Calculated properties

Q: What does vdW-DF2 give for trigonal SrGe₂?
A: The heat of formation is -0.5 eV per atom.

Task: estimate the r2SCAN meta-GGA result for HfGe₂ (P6₂22, no. 180).
Answer: bulk modulus K 126 GPa

Task: estimate the r2SCAN+rVV10 result for Ag₃SF₆ (Cmc2₁, no. 36).
Answer: average Bader volume per Ag atom 18.1 Å3, average Bader volume per S atom 9.2 Å3 and average Bader volume per F atom 13.4 Å3

Q: What does optPBE-vdW give for In₂Cu₂PtPdZr₂ (Pmmm, no. 47) (2/2 superlattice)?
A: The mean atomic volume is 18 Å^3/atom.

Task: estimate the HSE06 hybrid DFT result for WMnO₃Cl₂ (Cmcm, no. 63).
Answer: largest unsigned sphere-projected magnetic moment among manganese sites 4.18 μ_B

Q: What does r2SCAN+U give for the neutral Vac(Sr) defect in K2NiF4-type FeSr₂O₄ (Sr-rich regime)?
A: The defect formation enthalpy ΔHf is 7.9 eV.

Task: estimate the HSE06 hybrid DFT result for ZnKP (P6₃/mmc, no. 194).
Answer: calculated largest energy gap near the Fermi level 1.657 eV and calculated E_gap (HOMO-LUMO) 1.657 eV

Q: What does r2SCAN+rVV10 give for C20H36Cl2CuN12O8 (P-1)?
A: The calculated energy band gap is 1.7 eV.

Q: What does r2SCAN meta-GGA give for Ag₆Mg (R3̄m, no. 166)?
A: The width of the hyperbolic frequency range is 0.00 eV and the interband ε2 averaged over 800–2500 nm is 8.8.

Q: What does r2SCAN with HSE06 band edges give for the Mg(La) defect in Cu₂La₂O₂TeS (P4mm, no. 99) (site 1b, x/a = 0.5, y/b = 0.5, z/c = 0.27)?
A: The (1−/0) defect level above the top of the valence band is 0.03 eV and the (1−/0) defect level below the bottom of the conduction band is 2.27 eV.

Task: estimate the r2SCAN meta-GGA result for olivine-type ZnEr₂S₄.
Answer: static dielectric constant κ 13

Task: estimate the DFT (PBEsol) result for BiRh₂Fe₂Ba₂As₃ (C2, no. 5).
Answer: density of states within about 0.2 eV of the Fermi energy 0.620 states/eV per atom, shear modulus (VRH average) 36.42 GPa, aggregate Young's modulus Y (VRH) 94.09 GPa, Voigt-Reuss-Hill Poisson ratio ν_VRH 0.292, polycrystalline longitudinal sound velocity 3.926 km s⁻¹ and transverse acoustic velocity vT in polycrystalline form 2.130 km s⁻¹

Task: estimate the r2SCAN meta-GGA result for SrZnOSe (P63mc) (at 300 K).
Answer: lattice thermal conductivity 4.9 W/mK, kL (no isotope scattering) 4.9 W/mK, lattice thermal conductivity κL for 100 nm grains 3.6 W/mK, thermal diffusivity α (lattice only) 2.7 mm²/s, heat capacity at constant volume (Cv) 1.81 MJ/(m³ K) and heat-capacity-weighted anharmonic linewidth (% of frequency) 1.4

Q: What does HSE06 hybrid DFT give for ZrIn₂HgBr₆ (R3, no. 146)?
A: The calculated energy band gap is 2.5 eV.

Q: What does r2SCAN meta-GGA give for Sc2CoPt (P4/mmm)?
A: The Fermi-level density of states g(EF) in the presence of SOC is 0.36 per eV per atom and the cohesive energy with SOC is 5.30 eV per atom.

Q: What does DD-r2SCANH with spin-orbit coupling give for In₂AgAsS₂ (I4̄m2, no. 119)?
A: The calculated energy band gap is 0.8 eV.

Task: estimate the r2SCAN+rVV10 result for AlAu₂BaSe₄ (I222, no. 23).
Answer: electronic density of states at the Fermi level N(EF) 0.31 per eV per atom

Task: estimate the HSE06 hybrid DFT result for the Vac(Se) defect in Al₂BiSe₄ (P4/nnc, no. 126).
Answer: (0/2+) defect level above the top of the valence band 1.54 eV, (0/2+) defect level below the bottom of the conduction band 1.48 eV, (2−/0) defect level above the top of the valence band 1.75 eV, (2−/0) defect level below the bottom of the conduction band 1.27 eV, (3−/2−) defect level above the top of the valence band 2.50 eV and (3−/2−) defect level below the bottom of the conduction band 0.52 eV

Q: What does r2SCAN meta-GGA give for Mo₃W₄ (I4/mmm, no. 139)?
A: The shear modulus of elasticity is 147 GPa, the E is 378 GPa, the Poisson's ratio is 0.29, the ρ is 15.4 g/cc, the bulk modulus is 299 GPa and the universal anisotropy index A^U is 0.09.

Q: What does r2SCAN meta-GGA give for Rh2O3(II)-type In₂O₃?
A: The me* along c is 0.18 m_0, the electron effective mass along b is 0.18 m_0 and the me* along a is 0.19 m_0.
Experiment gives In2O3 (Ia-3) an electron mass of 0.3 m_e (density-of-states). Experiment gives In2O3 (cubic, Ia-3) an electron mass of 0.3 m_e.

Q: What does r2SCAN+rVV10 give for SrCs₄Cl₆ (R3̄c, no. 167)?
A: The calculated energy band gap is 5.6 eV.

Q: What does HSE06 hybrid DFT give for CrCeK₂Se₄ (P2/m, no. 10)?
A: The calculated energy band gap is 1.3 eV.

Task: estimate the vdW-DF-cx result for a (001)-cut slab of Al₂NiPd₆ (approximately 12 Å in thickness, {110}-oriented in the parent tetragonal frame, indium in place of the outermost aluminum).
Answer: density of states within about 0.2 eV of the Fermi energy 0.628 states/eV per atom

Task: estimate the r2SCAN shifted to the HSE06 gap result for Cd₂AgTeO₆ (P1, no. 1).
Answer: refractive index at 589 nm for light polarized at 13° to b 1.60, real part of the refractive index at 589 nm with the electric field 23° off the a axis 1.94 and n (λ = 589 nm, E at 31° to c) 2.04